Computed values

With DFT (r2SCAN), we obtain for Au1 Ca1 La1 Pd1 (Amm2) an enthalpy of formation of -0.85 eV/atom. With r2SCAN+rVV10 with HSE06 band edges, we obtain for the Pm_In defect in ordered In0.2Al0.8Sb (Imm2) (in the growth that favours it most) a formation energy in the +1 charge state with the Fermi level at the valence band maximum of 2.33 eV, a formation energy in the 0 charge state with the Fermi level at the valence band maximum of 2.25 eV, a formation energy in the -1 charge state with the Fermi level at the valence band maximum of 3.71 eV and a formation energy in the -3 charge state with the Fermi level at the valence band maximum of 7.64 eV. With DFT (r2SCAN), we obtain for Al1 As1 O6 Sr2 (Fm-3m) (+2% uniaxial strain along [111]) a unit-cell parameter a of 7.580 angstrom, a crystallographic density Dx of 5.692 g/cc, a mean distance to the closest neighbouring atom of 2.023 angstrom, a smallest first-neighbour distance of strontium of 2.660 angstrom, a longest Sr–neighbour distance in the first coordination sphere of 2.708 angstrom and a mean lateral strain ε_lat of -0.279 %. With DFT (r2SCAN), we obtain for Al3 Co1 La3 Si2 (P-62m) a magnetic moment per atom of 0.00 μB/atom. With r2SCAN+rVV10, we obtain for Bi2 Hg3 P4 (P-1) an atomic volume of 25.3 Å³/atom. Calculations on Sr2UZrO6 (P21/c) with hybrid DFT (HSE06) yield a calculated Eg^dir of 2.82 eV. With DFT-PBEsol, we obtain for CdHgZn2Se4 (P3m1) (at 2 GPa) a lowest Γ-point phonon frequency excluding acoustic modes (imaginary reported as negative) of 16.85 1/cm. With hybrid DFT (HSE06), we obtain for the Pt_La defect in hexagonal La2O3 a (+/2+) defect level above the top of the valence band of 0.78 eV, a (+/2+) defect level below the bottom of the conduction band of 4.50 eV, a (-/+) defect level above the top of the valence band of 1.72 eV and a (-/+) defect level below the bottom of the conduction band of 3.56 eV. Calculations on Ba1 Br5 Cs2 Tl1 (Cmc21) with r2SCAN+rVV10 yield an energy above the ground-state hull of 77 meV per atom, a cohesive energy per atom of 3.41 eV/atom, a crystallographic density Dx of 4.47 g/cc and a SOC-corrected formation energy of -1.886 eV/atom. With r2SCAN with HSE06 band edges, we obtain for the V_Y defect in half-Heusler YPtSb a (-/0) defect level above the top of the valence band of 0.01 eV, a (-/0) defect level below the bottom of the conduction band of 0.78 eV, a (2-/-) defect level above the top of the valence band of 0.05 eV, a (2-/-) defect level below the bottom of the conduction band of 0.74 eV, a (3-/2-) defect level above the top of the valence band of 0.11 eV and a (3-/2-) defect level below the bottom of the conduction band of 0.68 eV. With r2SCAN+U, we obtain for Co1 Ni1 O12 P4 (C2/c) (at 300 K) a median vg of heat-carrying phonons of 2.9 km/s and a thermal-conductivity-weighted median phonon lifetime of 3.7 ps. With DFT (r2SCAN), we obtain for Co1 Fe4 Ga2 (R-3m) a C_abs/V of a small sphere in water (400–700 nm) of 19 μm²/μm³ and a C_abs/V of a small sphere in water (700–1350 nm) of 6.5 μm²/μm³. With DFT (r2SCAN), we obtain for Al4 Co3 Fe1 (P4/mmm) a maximum spin moment within an atomic sphere of 2.07 μB. With DFT (r2SCAN), we obtain for O12 Y4 Zr3 (P1) a G-modulus of 79 GPa and an elastic modulus (E) of 207 GPa. Calculations on V2MoS6 (C2/m) with r2SCAN+rVV10 yield a D(EF) of 0.27 per eV per atom. Calculations on half-Heusler TiIrAs with HSE06 + SOC yield a relaxation-time-normalized electrical conductivity of the undoped crystal at 900 K of 0.0010 ×10¹⁸ per Ω m s. With hybrid DFT (HSE06), we obtain for the V_Mg defect in ordered MgTe0.5Se0.5 (I-42d) a (0/2+) defect level above the top of the valence band of 0.82 eV, a (0/2+) defect level below the bottom of the conduction band of 2.45 eV, a (-/0) defect level above the top of the valence band of 1.28 eV, a (-/0) defect level below the bottom of the conduction band of 1.99 eV, a (2-/-) defect level above the top of the valence band of 1.55 eV and a (2-/-) defect level below the bottom of the conduction band of 1.71 eV. With r2SCAN+rVV10, we obtain for Cu2 Te1 (P-3m1) an enthalpy of formation of -0.04 eV/atom. Experiment gives Cu2 Te1 (hexagonal, P6/mmm) a formation enthalpy of -41.8 kJ/mol (298 K). Calculations on Y5RhPd4 (P4/mmm) with DFT (r2SCAN) yield a lightness in the CIE L*a*b* color space of 75, an a* coordinate in CIELAB color space of 3, a b* of 14 and a C* value in CIELAB color space of 15. Calculations on B4 Nb1 Ni2 (Immm) with DFT (r2SCAN) yield an elastic tensor component C11 of 570 GPa, an elastic tensor component C12 of 151 GPa, an elastic tensor component C13 of 134 GPa, an elastic tensor component C22 of 483 GPa, an elastic tensor component C23 of 143 GPa and an elastic tensor component C33 of 594 GPa. With r2SCAN+rVV10, we obtain for a Ga1 Mn1 Ru1 Ti1(110) slab (F-43m) a workfunction of 4.62 eV. With r2SCAN+rVV10, we obtain for Cl1 Ra1 Se1 (Immm) a calculated Eg^dir of 1.95 eV and a calculated Eg^SOC of 1.39 eV. Calculations on Br24 Cl12 Cs12 Pb11 Zn1 (P1) with HSEsol yield an atomic volume of 36.1 Å³/atom. With DFT-PBEsol, we obtain for F5 Ga1 Ge1 (C2/c) (on the lattice of SnGaF5) a strong optical absorption onset E_onset at 10 μm⁻¹ of 4.389 eV, a spectral reflectance at 589 nm of 6.955 %, a 589 nm refractive index of 1.716, an extinction coefficient at 589 nm of 0.000, a 193 nm refractive index of 2.033 and an extinction coefficient at 193 nm of 0.733. Calculations on Cs2 Pd2 Rh1 S4 (Fmmm) with r2SCAN+rVV10 yield a number of electrons in occupied 3p states per S atom of 4.6 and a sulfur 3p band centre (filled states only, valence band top at zero) of -3.74 eV. With DFT (r2SCAN), we obtain for HfRuP (P-62m) a √⟨u²⟩ per Cartesian component for Hf at 0 K of 0.030 angstrom, a √⟨u²⟩ per Cartesian component for Ru at 0 K of 0.036 angstrom and a √⟨u²⟩ per Cartesian component for P at 0 K of 0.044 angstrom. Calculations on Cd3 Cl3 P1 (P-3m1) with r2SCAN+rVV10 yield an EFG tensor eigenvalue Vzz for P of 2.27 ×10²¹ V/m², an EFG asymmetry (P) of 0.00, an EFG tensor eigenvalue Vzz for Cl of 7.36 ×10²¹ V/m², an EFG asymmetry (Cl) of 0.98, a magnitude of the Cl quadrupole coupling constant of 14.5 MHz and a Cl NQR frequency ν_NQR (highest line) of 8.34 MHz. With DFT (r2SCAN), we obtain for CaBiO3 (R3) (remark: signs depend on the cell's orientation) a piezoelectric strain coefficient d11 of -7.8 pC/N, a piezoelectric strain coefficient d14 of -4.3 pC/N, a piezoelectric strain coefficient d15 of 7.9 pC/N, a piezoelectric strain coefficient d22 of -3.6 pC/N, a piezoelectric strain coefficient d31 of 2.9 pC/N and a piezoelectric strain coefficient d33 of 3.6 pC/N. Calculations on Cu2 Ga1 La2 (Cmmm) with DFT (r2SCAN) yield an unscreened free-electron (Drude) plasma energy of 3.78 eV, a lowest of the three principal unscreened plasma energies of 3.30 eV, a first (lowest) plasmon energy of 11.15 eV, a plasmonic quality factor −ε1/ε2 at 633 nm of 0.22, a solar absorptance of an opaque sample of 37 % and a fraction of daylight transmitted by a 10-nm-thick film of 25 %. Calculations on the (111) surface of ZrRhCu (P4/nmm) with DFT (r2SCAN) yield a workfunction of 4.12 eV. Calculations on the GaAsP (P content 93.75%)/GaAsP (P content 12.5%) heterojunction on GaAs0.875P0.125(001) with HSE06 + SOC yield a ΔEc (GaAs0.875P0.125 relative to GaAs0.0625P0.9375) of 0.025 eV, a ΔEv (GaAs0.0625P0.9375 relative to GaAs0.875P0.125) of -0.237 eV, a calculated energy gap of GaAs0.0625P0.9375 of 1.679 eV and a calculated energy gap of GaAs0.875P0.125 of 1.466 eV. With r2SCAN+rVV10, we obtain for B1 F6 P1 (P21/m) an enthalpy of formation of -2.75 eV/atom.